DFT results

Calculations on CrMnCo4 [C2/m, no. 12] with r2SCAN yield a Js of 1.08 T and a P(EF) of -44 %.